compound	symmetry	case	theory	remark	result
α-quartz GeO2	P3121	F on O's site next to Hf on Ge's site	PBE0	F_O–Hf_Ge(-1) has rearranged away from the named sites	transition level (+/-) above E$_{v}$ 4.65 eV
Pb$_{2}$Nb$_{2}$O$_{7}$ (lead niobium oxide)	Cmc2$_{1}$	-	BEEF-vdW	doubtful: it includes the strain energy of another functional's geometry	enthalpy of formation -2.24 eV/atom
IrAsP	P2$_{1}$/c	-	r²SCAN	-	nearest-neighbour Ir–P distance 2.32 Å; nearest-neighbour As–P distance 2.35 Å
KNi$_{2}$S$_{2}$ (potassium nickel sulfide)	I4/mmm	-	r²SCAN	-	CIE 1976 lightness 61; CIE a* -2; CIELAB b* -12; chroma in the CIE L*a*b* colour space 12
Th2OsI2	R-3m	-	r2SCAN+rVV10	-	absorption cross section per unit volume of a small sphere in water from 400 to 700 nm 8.6 μm²/μm³; absorption cross section per unit volume of a small sphere in water from 700 to 1350 nm 7.4 μm²/μm³
CsHoZnTe$_{3}$ (cesium holmium zinc telluride)	Cmcm	substitutional Ba on the Cs site, at the allowed chemical potentials that minimize its formation energy	r2SCAN+rVV10 with HSE06 band edges	-	defect formation enthalpy with the Fermi energy at midgap 0.61 eV
Hf3Zn2Ga4	C2/m	-	r²SCAN	-	average interband ε₂ between 800 and 2500 nm 29
MgCd2S2Te	P3m1	+1.5% biaxial strain in the (0001) plane	SevenNet-l3i5 (machine-learned potential)	-	minimum optical phonon frequency ω$_{min}$ at the Γ point (imaginary modes negative) 35.92 cm^-1
RhIr$_{2}$Si$_{2}$ (rhodium iridium silicide)	P-3m1	-	r²SCAN	-	per-atom electron population of the occupied Rh(4d) states 8.4; barycentre of the filled part of the Rh 4d band referenced to the Fermi energy -3.25 eV; per-atom electron population of the occupied Ir(5d) states 8.1; barycentre of the filled part of the Ir 5d band referenced to the Fermi energy -3.62 eV; per-atom electron population of the occupied Si(3p) states 2.7; barycentre of the filled part of the Si 3p band referenced to the Fermi energy -5.30 eV
intermetallic TiTaMoAl	P4mm	-	PET-MAD-S 1.6 (machine-learned potential)	-	enthalpy of formation -0.32 eV/atom
Hf3Ti2Cu3	Immm	-	r²SCAN	-	enthalpy of formation -0.06 eV/atom
SrTiSi$_{2}$O$_{7}$	Cmcm	-	r²SCAN	-	K$_{0}$ 105 GPa
NaPdPu2S4	Cmcm	-	r²SCAN	-	magnetic moment at the Pd site -0.32 μB; magnetic moment at the Pu site 4.56 μB
MgZnO2	Pmc21	-	G₀W₀@r2SCAN (with r2SCAN's spin-orbit coupling added)	-	computed lowest direct G₀W₀ quasiparticle gap including SOC 4.70 eV; computed minimum direct gap minus fundamental gap from G0W0 with spin-orbit coupling 0.00 eV
BaLaInSe$_{4}$ (barium lanthanum indium selenide)	P2$_{1}$/m	-	r2SCAN+rVV10	-	energy above hull (E$_{hull}$) 76 meV per atom; cohesive energy 4.59 eV/atom; density ρ 5.50 g/cc
Cs$_{3}$Al$_{2}$Sb$_{3}$ (cesium aluminum antimonide)	P2$_{1}$/m	substitutional Ba on the Cs site, Wyckoff position 2e (0.96, 0.25, 0.6), at the chemical potential limit most favorable to the defect	r2SCAN+rVV10 with HSE06 band edges	further charges may be stable	defect formation enthalpy with the Fermi energy at midgap 0.44 eV
intermetallic Mg$_{3}$CuZn$_{2}$	Cmmm	-	r²SCAN	-	ε$_{2}$^inter(3 eV) 4.9; ε$_{2}$^inter(5 eV) 2.1
chalcopyrite-type LiPN$_{2}$	-	-	a thermal average over PBEsol's bands (fitted to HSE06's)	-	electron conductivity effective mass (HSE06) 0.435 m0; hole transport effective mass m*$_{σ}$ from HSE06 bands 1.254 m0
I-42d SiO2(101) on P-31m CaSb2O6(11-20)	-	-	r2SCAN+rVV10	-	minimum interfacial distance 1.64 Å
intermetallic Cr$_{5}$Ga	Cmmm	-	r²SCAN	-	wavelength at the reflectance minimum 520 nm; reflectivity at the dip wavelength 47 %
Hf$_{2}$Sn$_{3}$S$_{4}$Se$_{6}$	P3m1	-0.75% (0001) biaxial strain	rev-vdW-DF2	doubtful: the gap is so narrow that the bands may be inverted	direction-averaged hole mass m$_{h}$ (harmonic mean) 0.272 m0
NiSn$_{3}$F$_{9}$ (nickel tin fluoride)	Cc	-	r2SCAN+U	-	energy above hull (E$_{hull}$) 127 meV per atom; density ρ 4.58 g/cc; energy of formation including the spin-orbit interaction -2.332 eV/atom
Li$_{2}$BaGeSe$_{3}$S	Cm	-	r2SCAN+rVV10	-	nearest-neighbour Ge–S distance 2.22 Å; nearest-neighbour Ge–Se distance 2.35 Å; nearest-neighbour Li–S distance 2.52 Å; nearest-neighbour Ba–S distance 3.24 Å
ScHfTaO$_{6}$ (scandium hafnium tantalum oxide)	P4$_{2}$nm	-	r²SCAN	-	computed smallest direct band-gap energy E$_{g}$,dir 4.03 eV; computed energy gap including spin-orbit interaction 3.95 eV
intermetallic Sc$_{3}$Ru$_{2}$Pt	P4/mmm	-	r²SCAN	-	nearest-neighbour Sc–Ru distance 2.73 Å; nearest-neighbour Sc–Pt distance 2.83 Å
Fe$_{2}$V(PO$_{4}$)$_{3}$	C2/c	absolute temperature 300 K	r2SCAN+U	-	frequency at 50% cumulative lattice thermal conductivity for 100 nm grains 110 cm^-1; frequency at 90% cumulative lattice thermal conductivity for 100 nm grains 325 cm^-1
Ba2MgAg4Ga3	P-4m2	-	r²SCAN	-	shear modulus G 9.9 GPa; Young's modulus E 27.8 GPa; Poisson's ratio σ 0.41; density ρ 6.49 g/cc; incompressibility K 49.3 GPa; universal anisotropic index 5.2
K$_{4}$VP$_{2}$S$_{9}$	Pna2$_{1}$	-	r2SCAN+rVV10	-	per-atom electron population of the occupied K(3p) states 6.0; occupied K 3p band center relative to the valence band maximum -13.07 eV; per-atom electron population of the occupied V(3d) states 3.7; occupied V 3d band center relative to the valence band maximum -2.16 eV; per-atom electron population of the occupied P(3p) states 2.8; per-atom electron population of the occupied S(3p) states 4.7
KFe2S3	Cmcm	-	r²SCAN	-	per-atom electron population of the occupied K(3p) states 6.0; occupied K 3p band center relative to the valence band maximum -13.64 eV; per-atom electron population of the occupied Fe(3d) states 6.4; occupied Fe 3d band center relative to the valence band maximum -3.13 eV; per-atom electron population of the occupied S(3p) states 4.8; occupied S 3p band center relative to the valence band maximum -2.95 eV
La$_{4}$SnSb$_{2}$Te	I-4m2	119Sn Mössbauer spectroscopy	r2SCAN+rVV10	-	δ(Sn) relative to CaSnO$_{3}$ or SnO$_{2}$ 2.03 mm/s; quadrupole splitting ΔE$_{Q}$ of Sn 0.25 mm/s; principal EFG component V$_{zz}$ at the Sn site -3.05 ×10²¹ V/m²; asymmetry parameter of the electric field gradient at Sn 0.00
intermetallic V$_{3}$FeRu$_{4}$	R-3m	-	r²SCAN	-	shear modulus G 99.7 GPa; Young's modulus E 264 GPa; Poisson's ratio σ 0.33; density ρ 9.56 g/cc; incompressibility K 253 GPa; universal anisotropic index 0.13
Cd$_{3}$GeS$_{3}$Te	Amm2	-3% (001) biaxial strain	HSE06	-	computed energy band gap 1.52 eV